r2SCAN+rVV10 run on rhombohedral BaHfSb2 in R-3m (remark: metallic, and in good metals electrons carry most of the heat) finished: Pugh's ductility index (B/G) = 1.82, longitudinal sound velocity v_L = 3.64 km s⁻¹, shear wave velocity = 2.05 km s⁻¹, average sound velocity = 2.28 km s⁻¹, Debye temperature θ_D = 215 K, minimal lattice thermal conductivity (k_min) = 0.43 W/(m K)
r2SCAN meta-GGA run on LaZrTa3O11 in P6322, (11-20) surface (remark: perhaps lowered by a distortion) finished: surface energy γ = 1.2 J/m²
HSE06 + SOC run on Zn2Sn2Sb3P in C2, electrons finished: thermopower S with 1e+18 carriers/cm³ at 600 K = -442 uV/K, thermopower S with 1e+19 carriers/cm³ at 600 K = -256 uV/K, thermopower S with 1e+20 carriers/cm³ at 600 K = -122 uV/K, thermopower S with 1e+21 carriers/cm³ at 600 K = -66 uV/K
r2SCAN+rVV10 run on orthorhombic InTe2 in Cmcm finished: volume per atom = 31 A^3/atom
revTPSS run on Cu3Au-type InZr3 finished: net magnetic moment μ = 0.0 Bohr magnetons per atom
r2SCAN+rVV10 run on demicheleite-(Cl) (BiSCl) in Pnma, at 300 K finished: median mean free path of heat carriers = 14 nm, median v_g of heat-carrying phonons = 1.5 km s⁻¹, median phonon scattering time for heat-carrying modes = 10 ps
HSE06 hybrid DFT run on hexagonal AgCuF3 in P63/mmc finished: largest magnitude of the magnetisation integrated over one Cu-centred atomic sphere = 0.79 Bohr magnetons
DFT (PBEsol) run on tetragonal Hf2N in I41/amd, constrained to the Ti2N lattice finished: electronic density of states near the Fermi level (within about 0.2 eV) = 0.400 states/eV per atom
r2SCAN+rVV10 run on CuAlSe2(103) (I-42d)/CuInSe2(103) (I-42d) stack finished: separation work = 1.50 J/m², d_min (film–substrate) = 2.40 angstrom, interfacial dipole = 0.00197 eV
r2SCAN meta-GGA run on tetragonal IrLa2PtZn in P4/nmm finished: bare conduction-electron plasma energy E_p = 3.28 eV, minimum unscreened plasma energy over polarizations = 1.94 eV, lowest volume plasmon energy E_p = 11.56 eV, solar absorptance of an opaque sample = 44 %, VLT (10 nm film) = 24 %, width of the hyperbolic region = 0.00 eV
r2SCAN meta-GGA run on Sc2SeS in R-3m finished: bare conduction-electron plasma energy E_p = 3.87 eV, minimum unscreened plasma energy over polarizations = 2.53 eV, lowest volume plasmon energy E_p = 2.65 eV, width Δ(ħω) of the transparency band above the plasmon = 0.00 eV, plasmonic quality factor −ε_1/ε_2 at 633 nm = 0.89, solar absorptance of an opaque sample = 43 %
r2SCAN meta-GGA run on hexagonal PtRhSn in P63/mmc, Mössbauer signal from 119Sn nuclei finished: tin isomer shift referenced to SnO2 or CaSnO3 = 1.40 mm/s, quadrupole splitting ΔE_Q of Sn = -1.06 mm/s, main component V_zz of the EFG tensor at Sn = 12.7 ×10²¹ V/m², η_Q(Sn) = 0.00